| Crystal | Symmetry | System | Theory | Remark | Result |
|---|---|---|---|---|---|
| MgPdCuGa | F-43m | - | r2SCAN | - | mean interband ε″ (800–2500 nm) 7.0 |
| KMgAs | P4/nmm | - | r2SCAN and r2SCAN+rVV10 | - | highest polar LO phonon frequency 309 1/cm |
| CuZnInSe3 | Cm, monoclinic | - | PBEsol | - | mean atomic volume 24 A^3/atom |
| ZrTa2S2Se4 | P3m1 | - | TM | - | calculated electronic band gap 0.0 eV |
| YPd4Cu2Si | R-3m, rhombohedral | - | PET-OMat-S (machine-learned potential) | - | mean atomic volume 16 A^3/atom |
| ZrOsSi | Pnma, orthorhombic | - | r2SCAN with spin–orbit coupling | The undoped crystal's own electrons and holes change the coefficient by 10 μV/K or more up to 10²⁰ per cm³ at 300 K, up to 10²¹ at 600 K and up to 10²¹ at 900 K, and the second set's often at heavier doping and lower temperature too. Those values, of which some even have their sign reversed, hang on the overlap, and on giving electrons and holes the same relaxation time. HSE06 gives these bands a gap of 0.02 eV | undoped electrical conductivity over relaxation time along the c axis at room temperature 28 ×10¹⁸ per Ω m s; undoped electrical conductivity over relaxation time along the c axis at 600 K 32 ×10¹⁸ per Ω m s; undoped electrical conductivity over relaxation time along the c axis at 900 K 40 ×10¹⁸ per Ω m s |
| InSe3 | P1 | Br on Se's site, site 1a at 0.56 0.9 0.86 | HSE06 | - | (+/−) thermodynamic transition level above the valence band edge 1.05 eV; (+/−) thermodynamic transition level below the conduction band edge 0.35 eV |
| TiP2S6 | Fdd2 | (100) surface, ending in half a plane of S over S, P, 2 S, Ti, half a plane of S and S, from the bulk band edges | HSE06 | - | E_vac − E_CBM 4.8 eV |
| HfRu2Se6 | P3m1 | - | r2SCAN+rVV10 | - | net spin moment 0.0 μB/atom |
| FrK2Au3Sb2 | R-3m | - | r2SCAN+rVV10 | - | conduction-band effective mass 0.24 m_0 |
| SrCu4Sn2 | I4/mcm, tetragonal | - | r2SCAN | metallic, and in good metals electrons carry most of the heat | Pugh's ratio B/G 2.34; speed of longitudinal sound waves 4.22 km s⁻¹; shear-wave speed c_s 2.20 km s⁻¹; average sound velocity 2.46 km s⁻¹; Debye temperature 277 K; κ_ph,min 0.69 W/m-K |
| C28H26Mn2N4O10 | P-1, triclinic | - | r2SCAN with spin–orbit coupling | - | magnetocrystalline anisotropy constant 0.019 MJ/m³; magnetocrystalline anisotropy energy 0.039 meV per magnetic atom; spin-only saturation magnetization μ₀M_s 0.18 T |
| Sr5Te4Se | I4/mmm, tetragonal | - | r2SCAN+rVV10 | - | selenium electric field gradient (V_zz) -2.85 ×10²¹ V/m²; quadrupole asymmetry parameter for selenium 0.00 |
| Ni7Al | Fm-3m, cubic | - | OFR2 | - | mean density of states in a window of roughly ±0.2 eV centred on E_F 1.192 states/eV per atom; spin polarization near the Fermi level -61.03 %; maximum local spin moment 0.567 μ_B |
| DyNiSb2(101) | P4/nmm, tetragonal | outermost layer Sb, subsurface NiSb | r2SCAN | - | surface energy 0.8 J m-2 |
| SrHfPd2 | P4/mmm | - | PBEsol | - | enthalpy of formation -0.6 eV per atom |